{"formula": "HIO3", "sg": "P212121", "case": "neutral H vacancy, μ_H at the H-rich limit", "xc": "r²SCAN+rVV10", "E_form [eV]": 3.08}
{"formula": "Tl2HgGeTe4", "sg": "I-42m", "xc": "PET-OMAD-S (machine-learned potential)", "formation enthalpy [eV/atom]": -0.17}
{"formula": "TbZn(111)/SnS2(0001) stack", "xc": "r²SCAN+rVV10 with HSE06 band edges", "remark": "this method failed a lab check: a barrier's change between two metals on one substrate; 4f levels left out", "n-type SBH [eV]": 0.208, "p-type SBH [eV]": 2.08}
{"formula": "HfNb3C4", "sg": "Pm-3m", "xc": "r²SCAN", "density of states at the Fermi energy including spin-orbit interaction [per eV per atom]": 0.31, "binding energy per atom relative to free atoms (SOC included) [eV/atom]": 7.69}
{"formula": "HgPAs", "sg": "R3m", "xc": "PBEsol", "wavenumber of the lowest-lying optical phonon at the Brillouin zone centre (negative if imaginary) [cm^-1]": 19.75}
{"formula": "K3Ag3MgBr8", "sg": "R-3m", "xc": "r²SCAN+rVV10", "m* of holes parallel to the (001) plane [m_e]": 2.0, "hole eff. mass (c direction) [m_e]": 6.0}
{"formula": "Na2ZnSiO4", "sg": "Pna21", "xc": "r²SCAN", "second-order elastic constant C11 [GPa]": 111, "second-order elastic constant C12 [GPa]": 38.7, "second-order elastic constant C13 [GPa]": 90.2, "second-order elastic constant C22 [GPa]": 117, "second-order elastic constant C23 [GPa]": 70.3, "second-order elastic constant C33 [GPa]": 147}
{"formula": "V5Se4", "sg": "I4/m", "xc": "r²SCAN", "a-axis length [Å]": 9.275, "cell parameter along the c axis [Å]": 3.339, "crystallographic density Dx [g/cc]": 6.598, "average nearest-neighbor distance [Å]": 2.484, "shortest center-to-vertex distance in the Se coordination polyhedron [Å]": 2.465, "largest Se–ligand distance in the first coordination shell [Å]": 2.638}
{"formula": "In2PAs", "sg": "P3m1", "case": "substitutional Si on the P site (site 3 of 4), 1 out of 12", "xc": "AM05", "remark": "doubtful: it includes the strain energy of another functional's geometry", "substitution energy [eV]": 1.55}
{"formula": "Ba6Ag5Sn", "sg": "Immm", "xc": "r²SCAN", "density of states at the Fermi level [per eV per atom]": 0.78}
{"formula": "BaSrBiNbO6", "sg": "P222", "xc": "r²SCAN shifted to the HSE06 gap + spin-orbit coupling", "static index of refraction (electronic only)": 2.26, "high-frequency relative permittivity": 5.10, "589 nm refractive index": 2.37, "zero-frequency electronic birefringence Δn(0)": 0.035, "Δn at 589 nm": 0.047, "Abbe no.": 13}
{"formula": "CaAg5Al2", "sg": "Immm", "xc": "r²SCAN", "second-order elastic constant C44 [GPa]": 16.1, "second-order elastic constant C55 [GPa]": 38.8, "second-order elastic constant C66 [GPa]": 24.4}